Computed values

CuNi2Rh3 [P3m1] by LDA (VWN) (remark: another spin order may be lower) -> net magnetic moment 1.99 μB per formula unit